With r2SCAN with HSE06 band edges, we obtain for S on O's site in WO3 in P-421m (site 4e at 0.24 0.74 0.51) (remark: further charges may be stable; The perfect crystal gains by a distortion that a defect or a carrier set off in another calculation, so it is probably unstable at 0 K, and these numbers are for the undistorted form) a PL band width W(300 K) for hole capture by the 0 state of 0.61 eV.
With HSE06, we obtain for samarium incorporated on the indium sublattice in Li₂In₂SiSe₆ in Cc (site 4a at 0.34 0.07 0.01) (remark: 4f levels left out) a trap level E_t − E_v (+1/0) of 0.01 eV and a donor ionization energy (+1/0) of 2.45 eV.
Calculations on orthorhombic silver rhodanide in Pnnm with r²SCAN yield a Bader volume averaged over Ag sites of 22.5 Å³, a Bader volume averaged over C sites of 10.8 Å³, a Bader volume averaged over N sites of 20.4 Å³ and a Bader volume averaged over S sites of 23.6 Å³.
Calculations on Ga2AlBP4 in Amm2 (-1.5% uniaxial strain along [010]) with r²SCAN yield a lowest Γ-point phonon frequency excluding acoustic modes (imaginary reported as negative) of 88.23 1/cm.
Calculations on Ta₂Co₂Al in P4/mbm with r²SCAN (remark: metallic, and in good metals electrons carry most of the heat) yield a Pugh's ductility index (B/G) of 2.01, a speed of longitudinal sound waves of 5.33 km s⁻¹, a shear-wave speed c_s of 2.91 km s⁻¹, a mean acoustic wave velocity of 3.25 km s⁻¹, a Debye temperature of 398 K and a κ_L,min of 1.0 W/m·K.
Calculations on Zn2WMoN4 in P-6m2 with GGA-PBEsol yield a theoretical minimum vertical band gap of 1.537 eV.
Calculations on Sc₁₇CrIr₆O₃₆ in P1 with r²SCAN (remark: the magnetic order is undecided) yield a highest magnetic moment on any atom of 2.42 Bohr magnetons, a magnetic polarization J of 0.05 T and a ferromagnetic stabilization energy relative to the lowest competing magnetic order of 0.0 meV per magnetic atom.
Calculations on a (100) film of MgNi2Si2 (about 11 Å thick (on the ordered crystal's own axes), with Cd for the outermost Mg) with r²SCAN yield a workfunction of 4.8 eV.
With r²SCAN, we obtain for HfMo₂ in contact with 4H-SiC(0001) an energy per unit interface area of 0.58 J/m2.
With GGA-PBEsol, we obtain for MnP-type vanadium monosulfide (+1% biaxial strain in the (001) plane, other dimensions held) a lowest Γ-point phonon frequency excluding acoustic modes (imaginary reported as negative) of 119.6 1/cm.
With r2SCAN+rVV10, we obtain for NbPOCl₈ in Pnma a d_NN(P–O) of 1.48 Å, a d_NN(P–Cl) of 1.97 Å, a d_NN(Nb–O) of 2.18 Å and a d_NN(Nb–Cl) of 2.28 Å.
With LAK, we obtain for Zr₂HfTiSi₄ in Pm (1 + 1 superlattice) (remark: doubtful: it includes the strain energy of another functional's geometry) a formation energy of -0.8 eV/atom.
Calculations on Zr₅CuSb₃ in P6₃/mcm with WC yield a density of states within about 0.4 eV of the Fermi energy of 0.616 states/eV per atom.
With r2SCAN+U, we obtain for SrAg₂CoF₈ in P1 a theoretical E_g^dir of 0.74 eV.
With r²SCAN, we obtain for ordered Hf₀.₂₅Zr₀.₇₅Mo₂ in R3m a CIE L* of 84, a CIELAB a* of -1, a color parameter b* of 1 and a chroma (C*_ab) of 2.
Calculations on Sm₂Hf₂O₅S₂ in I4/mmm with r²SCAN (remark: 4f levels left out) yield a formation energy relative to the convex hull of 0.0 meV per atom, a mass density of 7.16 g/cm3 and a formation energy per atom including spin-orbit coupling of -3.400 eV/atom.
With r2SCAN+rVV10 with HSE06 band edges, we obtain for antisite tellurium on the antimony sublattice in LaSb₃Te₆ in P2₁/m (site 2e at 0.95 0.25 0.69, in the growth that favours it most) a formation energy at the VBM for charge state +1 of 0.73 eV, a formation energy at the VBM for charge state 0 of 1.19 eV and a formation energy at the VBM for charge state -1 of 1.67 eV.
Calculations on AgZn8Ga2 in C2/m with r²SCAN yield an interband part of Im ε(ω) at a photon energy of 0.5 eV of 156, an interband part of Im ε(ω) at a photon energy of 0.75 eV of 84, an interband part of Im ε(ω) at a photon energy of 1 eV of 69, an interband part of Im ε(ω) at a photon energy of 1.25 eV of 52, an interband part of Im ε(ω) at a photon energy of 1.5 eV of 38 and an interband part of Im ε(ω) at a photon energy of 2 eV of 23.
Calculations on a nickel vacancy in AgNiSbS₃ in P2₁2₁2₁ with HSE06 (remark: further charges may be stable) yield a trap depth E_c − E_t (+2/0) of 1.52 eV, a trap level E_t − E_v (0/-2) of 0.75 eV and a trap depth E_c − E_t (0/-2) of 0.97 eV.
Calculations on Cd₂Nb₂S₇ in C2/m with GGA-PBEsol yield a formation energy of -0.6 eV/atom.
With r2SCAN+rVV10, we obtain for KBa₂P₅ in Cmc2₁ an EFG V_zz (K) of 0.91 ×10²¹ V/m², an EFG asymmetry parameter η at the K site of 0.34, a magnitude of the K quadrupole coupling constant of 1.32 MHz and a highest nuclear quadrupole resonance frequency of potassium of 0.673 MHz.
With PET-MAD-S 1.6 (machine-learned potential), we obtain for In₄GaP₄Sb in Imm2 (at 3 GPa) a lowest Γ-point phonon frequency excluding acoustic modes (imaginary reported as negative) of 33.10 1/cm.
With r²SCAN, we obtain for Sr₃Mg₂Sn₉ in Immm a DOS at E_F with SOC of 0.41 per eV per atom.
Calculations on YMnNi₄ in F-43m with rMS-RPBEl yield a net magnetization of 0.9 μB/atom.
Calculations on Mg₂Ga₂SeS₄ in P-3m1 with r2SCAN+rVV10 yield a bulk modulus of 46 GPa.
Calculations on PtSiS in P2₁3 with r2SCAN+rVV10 yield a mass density of 8.72 g/cm3, an energy above the lowest-energy combination of other phases of 36 meV per atom and a cohesive energy of the solid of 5.47 eV/atom.
With r²SCAN, we obtain for NaTlCa₂O₄ in Imma an EFG V_zz (Na) of -0.94 ×10²¹ V/m², an EFG asymmetry parameter η at the Na site of 0.14, a magnitude of the Na quadrupole coupling constant of 2.38 MHz, a highest nuclear quadrupole resonance frequency of sodium of 1.19 MHz, an EFG V_zz (Tl) of -28.3 ×10²¹ V/m² and an EFG asymmetry parameter η at the Tl site of 0.11.
Calculations on Mg3AgAl3Ge2 in P-62m with r²SCAN yield a magnitude of the Al quadrupole coupling constant of 2.23 MHz, a highest nuclear quadrupole resonance frequency of aluminum of 0.607 MHz, an EFG V_zz (Ge) of -2.50 ×10²¹ V/m², an EFG asymmetry parameter η at the Ge site of 0.00, a magnitude of the Ge quadrupole coupling constant of 11.9 MHz and a highest nuclear quadrupole resonance frequency of germanium of 1.98 MHz.
Calculations on mobile electrons in CaCuN in P4₂/mmc with HSE06 + SOC yield a S at carrier concentration 1e+18 cm⁻³ and T = 300 K of -529 μV/K, a S at carrier concentration 1e+19 cm⁻³ and T = 300 K of -342 μV/K, a S at carrier concentration 1e+20 cm⁻³ and T = 300 K of -168 μV/K and a S at carrier concentration 1e+21 cm⁻³ and T = 300 K of -30 μV/K.
With r2SCAN+rVV10, we obtain for amorphous Ge11Te89 (remark: a learned potential made the glass) an isochoric specific heat capacity from harmonic phonons at 100 K of 0.172 kJ/(kg K), an isochoric specific heat capacity from harmonic phonons at 150 K of 0.189 kJ/(kg K), an isochoric specific heat capacity from harmonic phonons at 200 K of 0.195 kJ/(kg K), an isochoric specific heat capacity from harmonic phonons at 250 K of 0.199 kJ/(kg K), an isochoric specific heat capacity from harmonic phonons at 300 K of 0.201 kJ/(kg K) and an isochoric specific heat capacity from harmonic phonons at 400 K of 0.202 kJ/(kg K).
Calculations on Ga2SnGeS6 in Fdd2 with r2SCAN+rVV10 yield a per-atom electron population of the occupied Ge(4s) states of 1.2, an occupied Ge 4s band center relative to the valence band maximum of -10.32 eV, a per-atom electron population of the occupied Ge(4p) states of 2.1, a per-atom electron population of the occupied S(3p) states of 4.5 and an occupied S 3p band center relative to the valence band maximum of -2.59 eV.
Calculations on GaAl₂P₂N in Imm2 with HSEsol yield a theoretical minimum vertical band gap of 1.555 eV.